compound & method & remark & result \\
\hline
SrMnO3(100)/MnS(100) & r²SCAN+rVV10 & - & work of interfacial separation 2.22 J m-2; minimum atom–atom distance between film and substrate 2.18 angstrom; interfacial dipole energy 1.13 eV \\
InGaP2(100) [zincblende (110)]/AlInP2(100) [zincblende (110)] & r²SCAN+rVV10 & - & work of separation (WoS) 2.10 J m-2; d_min across the interface 2.36 angstrom; dipole at the interface 0.09 eV \\
TiW(111) [bcc (111)]/CaGa4O7(20-1) & r²SCAN+rVV10 & this method failed a lab check: work of separation & work of interfacial separation 3.93 J m-2 \\
Li3P(10-11)/Sr4P2O(110) & r²SCAN+rVV10 & - & work of interfacial separation 1.26 J m-2; minimum atom–atom distance between film and substrate 2.02 angstrom; interfacial dipole energy 0.86 eV \\
B-terminated aluminium diboride-structured NbB2(0001) covered by AgMg(110) & r²SCAN+rVV10 & - & work of separation (WoS) 2.60 J m-2; interfacial work of adhesion (bounded above by 2γ of the metal) 2.18 J m-2; angle of contact 0 degrees; interface distance d_int 2.01 angstrom \\
F-43m CdS(110) on Fd-3m ZnGa2O4(110) & r²SCAN+rVV10 & - & work of interfacial separation 1.11 J m-2; minimum atom–atom distance between film and substrate 2.26 angstrom; interfacial dipole energy -0.624 eV \\
TiO2(101) (anatase type) covered by Ru(0001) & r²SCAN+rVV10 & this method failed a lab check: a work of adhesion's change between two substrates & work of separation (WoS) 1.38 J m-2; interfacial work of adhesion (bounded above by 2γ of the metal) 1.38 J m-2; angle of contact 125 degrees \\
GaTe(20-1)/SrZrN2(10-14) & r²SCAN+rVV10 & - & work of interfacial separation 0.392 J m-2; minimum atom–atom distance between film and substrate 3.20 angstrom; interfacial dipole energy 0.595 eV \\
GaAs(100)/SrSnO3(010), fit 2 & r²SCAN+rVV10 & - & work of interfacial separation 1.57 J m-2; minimum atom–atom distance between film and substrate 1.84 angstrom; interfacial dipole energy -0.348 eV \\
Nb4AlC3(0001)/InPO4(112) & r²SCAN+rVV10 & this method failed a lab check: work of separation & work of interfacial separation 2.51 J m-2 \\
Pt(111)/NdZn(110) & r²SCAN+rVV10 & - & work of interfacial separation 4.30 J m-2; minimum atom–atom distance between film and substrate 2.49 angstrom; work function difference (film minus the substrate) 2.32 eV \\
ε-GaSe(0001)/CsS(010) & r²SCAN+rVV10 & - & work of interfacial separation 0.22 J m-2; minimum atom–atom distance between film and substrate 3.30 angstrom; interfacial dipole energy 0.64 eV \\
Nb2O5(100)/Ag2SO4(001) & r²SCAN+rVV10 & - & work of interfacial separation 1.14 J m-2; minimum atom–atom distance between film and substrate 2.27 angstrom; interfacial dipole energy 1.27 eV \\
Fm-3m Pb(100) on R-3 ZnTiO3(10-14) & r²SCAN+rVV10 & this method failed a lab check: work of separation & work of interfacial separation 0.514 J m-2 \\
anti-CdI2-structured Ta2C(01−11) covered by W(110) & r²SCAN+rVV10 & - & work of separation (WoS) 4.88 J m-2; interfacial work of adhesion (bounded above by 2γ of the metal) 4.88 J m-2; angle of contact 75.6 degrees; interface distance d_int 2.01 angstrom \\
Ir3Ge7(110)/Si2CN4(100) & r²SCAN+rVV10 & this method failed a lab check: work of separation & work of interfacial separation 1.26 J m-2 \\
FePt(101)/MgB9N(0001) & r²SCAN+rVV10 & this method failed a lab check: work of separation & work of interfacial separation 4.23 J m-2 \\
Fm-3m TiN(100) on Im-3m Fe(110), fit 2 & r²SCAN+rVV10 & - & work of interfacial separation 2.28 J m-2; minimum atom–atom distance between film and substrate 2.31 angstrom; work function difference (film minus the substrate) -2.26 eV \\
Fm-3m PbS(100) on P-4m2 Ga2AsP(100) [zincblende (110)] & r²SCAN+rVV10 & - & work of interfacial separation 0.448 J m-2; minimum atom–atom distance between film and substrate 2.34 angstrom; interfacial dipole energy -0.888 eV \\
Fe2B(101)/KNO3(11-20) & r²SCAN+rVV10 & this method failed a lab check: work of separation & work of interfacial separation 2.04 J m-2 \\
ZnP2(001)/Ar(100) & r²SCAN+rVV10 & - & work of interfacial separation 0.143 J m-2; minimum atom–atom distance between film and substrate 3.79 angstrom; interfacial dipole energy 0.172 eV \\
In(101)/AgInSe2(110) & r²SCAN+rVV10 & this method failed a lab check: work of separation & work of interfacial separation 0.694 J m-2 \\
TiO2(101) [I41/amd]/ZnTe(110) & r²SCAN+rVV10 & - & work of interfacial separation 0.222 J m-2; minimum atom–atom distance between film and substrate 2.69 angstrom; interfacial dipole energy 0.124 eV \\
MgB4(100)/Ge2Sb2Te5(0001) & r²SCAN+rVV10 & - & work of interfacial separation 0.530 J m-2; minimum atom–atom distance between film and substrate 2.60 angstrom; interfacial dipole energy -0.329 eV \\